Calculated properties

With r²SCAN, we obtain for Al1 Cs1 S2 (space group C2/c) a highest zone-centre line's slope with pressure of 8.81 cm⁻¹ per GPa, a highest zone-centre line's Grüneisen parameter of 0.26, a highest Raman-active line's slope with pressure of 8.81 cm⁻¹ per GPa, a least Grüneisen parameter of a zone-centre line above 50 cm⁻¹ of 0.15 and a bulk modulus under hydrostatic pressure of 16 GPa.

Calculations on Au2 Ba1 (space group P6/mmm) with r²SCAN yield a highest zone-centre line's slope with pressure of 3.53 cm⁻¹ per GPa, a highest zone-centre line's Grüneisen parameter of 1.56, a highest Raman-active line's slope with pressure of 3.53 cm⁻¹ per GPa, a least Grüneisen parameter of a zone-centre line above 50 cm⁻¹ of 1.56, a bulk modulus under hydrostatic pressure of 46 GPa and a highest vibration at Γ, without the longitudinal shift of 104 cm⁻¹.

Calculations on MoAl5 (space group P6322) with r²SCAN yield a highest zone-centre line's slope with pressure of 4.39 cm⁻¹ per GPa, a highest zone-centre line's Grüneisen parameter of 1.39, a highest Raman-active line's slope with pressure of 4.33 cm⁻¹ per GPa, a least Grüneisen parameter of a zone-centre line above 50 cm⁻¹ of 1.13, a bulk modulus under hydrostatic pressure of 133 GPa and a highest vibration at Γ, without the longitudinal shift of 420 cm⁻¹.